At the r²SCAN level, TbPd2Ge2 (I4/mmm) shows a quadrupole coupling size (Ge) of 21.6 MHz and a highest NQR line (Ge) of 3.60 MHz. According to r2SCAN+rVV10, monoclinic Cs$_2$RbInO$_3$ (No. 12) has a quadrupole coupling size (In) of 279 MHz and a highest NQR line (In) of 46.5 MHz. According to r2SCAN+rVV10, trigonal KCdRuCl$_6$ (No. 149) has a quadrupole coupling size (Cl) of 26.6 MHz and a highest NQR line (Cl) of 14.7 MHz. At the r²SCAN level, monoclinic Ca$_2$Co$_2$Sn$_2$C (No. 12) shows a quadrupole coupling size (Co) of 38.9 MHz, a highest NQR line (Co) of 8.26 MHz, a field gradient Vzz (Sn) of -13.3 ×10²¹ V/m², a field gradient's asymmetry (Sn) of 0.99, a field gradient Vzz (C) of -3.92 ×10²¹ V/m² and a field gradient's asymmetry (C) of 0.23.